{"formula": "cubic CuVO3", "sg": "Im-3", "xc": "r2SCAN+U", "net magnetization [Bohr magnetons per atom]": 0.00}
{"formula": "D03 triiron aluminide", "xc": "HSE06", "net magnetization [Bohr magnetons per atom]": 2.19, "observed": "saturation moment per atom 1.3 μB"}
{"formula": "rhombohedral Sr3Y4O9", "sg": "R32", "xc": "r2SCAN+rVV10", "net magnetization [Bohr magnetons per atom]": 0.00}
{"formula": "monoclinic YBi7Au8O24", "sg": "Pm", "xc": "r2SCAN", "net magnetization [Bohr magnetons per atom]": 0.00}